Calculated properties

According to r2SCAN, cupromolybdite (Cu₃Mo₂O₉) has an elastic constant (C11) of 64.9 GPa, an elastic constant (C12) of 45.5 GPa, an elastic constant (C13) of 23.9 GPa, an elastic constant (C22) of 209 GPa, an elastic constant (C23) of 48.1 GPa and an elastic constant (C33) of 80.3 GPa.

At the r2SCAN level, a (103) slab of BaMn₂Ge₂ (space group I4/mmm) (outermost layer Mn, subsurface Ge) shows a moment within spheres of topmost atoms (Mn) of 3.99 μB.

According to r2SCAN, La8O8Te3Se (space group P4/mmm) (at 600 K) has a lattice thermal conductivity of 2.9 W/(m K), an isotopically pure lattice thermal conductivity of 2.9 W/(m K), a lattice thermal conductivity in 100 nm grains of 2.6 W/(m K), a lattice thermal diffusivity of 1.6 mm²/s, an isochoric heat capacity of 1.82 MJ/(m³ K) and a heat capacity weighted anharmonic linewidth percent of frequency of 4.2.

At the HSE06 + SOC level, conduction electrons in SrTa₂V₂O₁₁ (space group Cm) shows a Seebeck coefficient at 900 K (doping 1e+18 per cm³) of -695 μV/K, a Seebeck coefficient at 900 K (doping 1e+19 per cm³) of -497 μV/K, a Seebeck coefficient at 900 K (doping 1e+20 per cm³) of -304 μV/K and a Seebeck coefficient at 900 K (doping 1e+21 per cm³) of -146 μV/K.

According to r²SCAN+U, MnVO₃ (space group Cmcm) has an other spins edge below the valence band top of 2.35 eV and an other spins edge above the conduction band bottom of 0.64 eV.

According to r2SCAN, a neutral zirconium monovacancy in Zr₉S₂ (space group I4₁/amd) (site 16h at 0 0.1 0.3, Zr-rich) has a defect formation energy of 2.2 eV.

According to r2SCAN, ScHfZnIn (space group P4mm) has a mean Bader charge (Sc) of 1.33 e, a mean Bader charge (Hf) of 0.93 e, a mean Bader charge (Zn) of -1.22 e and a mean Bader charge (In) of -1.04 e.

At the r2SCAN level, Ca₂MnN₃ (space group C2/c) shows an elastic constant (C44) of 55.8 GPa, an elastic constant (C55) of 44.4 GPa, an elastic constant (C66) of 21.9 GPa, an elastic constant (C15) of -15.9 GPa, an elastic constant (C25) of -24.3 GPa and an elastic constant (C35) of -7.6 GPa.